Simulation summary

In2Bi2Sb2Se9 [C2/m] by HSE06+D3 → unit cell volume (Z = 2) 822.1 Å³
braggite (Pt3PdS4) by r²SCAN → conventional cell volume (16 atoms) 274.6 Å³, volume per atom 17.16 Å³
ThOSe [P4/nmm] by rev-vdW-DF2 → unit cell volume 114.4 Å³, number of formula units Z 2
CoLaSi2 [Cmcm] by SevenNet-0 (machine-learned potential) → unit cell volume 285.3 Å³, number of formula units Z 4, volume per atom 17.83 Å³
Ni4CoSb4Te [P3m1] by r²SCAN → unit cell volume 356.0 Å³, number of formula units Z 2
Sr7Cs2 [P-3m1] by r2SCAN+rVV10 → cell volume V 557.8 Å³, number of formula units Z 1
LaAlO3 [Imma] by HISS → cell volume 214.8 Å³, number of formula units Z 4, volume per atom 10.74 Å³
Y2Ru2BeB3 [Pc] by r²SCAN → unit-cell volume 206.1 Å³, number of formula units Z 2, volume per atom 12.88 Å³
BiHf2Zn2Sb [Imma] by HISS → volume of the unit cell (Z = 4) 518.9 Å³
half-Heusler PdTiGe by r²SCAN → cell volume V (Z = 4) 207.6 Å³
BiMgCs [P4/nmm] by r2SCAN+rVV10 → cell volume (6 atoms) 225.2 Å³
HfZr2NbTi4Si8 [Pmm2] by PET-OMat-S (machine-learned potential) → unit cell volume (Z = 1) 259.7 Å³, volume per atom 16.23 Å³
TaRh [P21/m] by r2SCAN+SOC → unit cell volume 63.20 Å³, number of formula units Z 2
Ga4CdZnO8 [C2/m] by r²SCAN → cell volume 302.9 Å³, number of formula units Z 2
PdCo2FeN [P4/mmm] by PBEsol → conventional cell volume (Z = 1) 53.19 Å³
YCl3 [C2/m] by r²SCAN → unit cell volume (16 atoms) 512.5 Å³, volume per atom 32.03 Å³
monoclinic HfO2 [P2_1/c] by PBE → cell volume V (12 atoms) 140.0 Å³
MoVKO6 [Cm] by r2SCAN+rVV10 → volume of the conventional unit cell (Z = 2) 256.1 Å³
Mn3Cu3Ca2O12 [P-1] by r2SCAN+U → cell volume V (20 atoms) 235.6 Å³
AgCsTe [P6_3/mmc] by r²SCAN → volume of the unit cell 227.0 Å³, number of atoms in the cell 6
double perovskite CrFeLa2O6 [P2_1/c] by r2SCAN+U → unit cell volume (Z = 2) 240.2 Å³
Ce2AmN3 [Immm] by r²SCAN → unit cell volume 193.4 Å³, number of atoms in the cell 12
MgTeO4 [Cmmm] by r²SCAN → unit-cell volume (Z = 2) 133.3 Å³
GeSiP2 [P3m1] by PBE+D3(BJ) → cell volume 91.05 Å³, number of atoms in the cell 4
Sn3Si5 [Pmm2] by PBEsol → volume of the unit cell 199.1 Å³, number of formula units Z 1
AlGa3In2N6 [Cm] by PBE → cell volume V 308.9 Å³, number of atoms in the cell 24, volume per atom 12.87 Å³
Be4I5Br3 [P1] by r2SCAN+D3(BJ) → unit cell volume 384.3 Å³, number of atoms in the cell 12, volume per atom 32.03 Å³
NpUNa2N4 [P2/m] by r²SCAN → volume of the conventional unit cell 119.4 Å³, number of formula units Z 1, volume per atom 14.92 Å³
YAl3O6 [R-3] by r2SCAN+D3(BJ)-ATM → unit cell volume (hexagonal axes) 312.4 Å³, number of formula units Z 3
Nb3Ag [P4/nmm] by r²SCAN → unit cell volume (Z = 4) 286.6 Å³
NbNaB4 [Immm] by PBE → cell volume V (Z = 6) 361.8 Å³, volume per atom 10.05 Å³
CuLa4O7 [C2/m] by r²SCAN → unit cell volume 363.3 Å³, number of atoms in the cell 24, volume per atom 15.14 Å³